First-principles data

Q: What does DFT-LDA give for Co2IrPtAl12 in Pm, #6?
A: The D(E) averaged from about 0.4 eV below to about 0.4 eV above EF is 0.616 states/eV per atom, the spin polarization near the Fermi level is -19.58 % and the maximum spin magnetic moment on a single atom is 0.893 μB.

Q: What does r2SCAN meta-GGA give for ordered Ba0.5Sr0.5Sn2 in F-43m, #216?
A: The DOS at EF with SOC is 0.07 per eV per atom.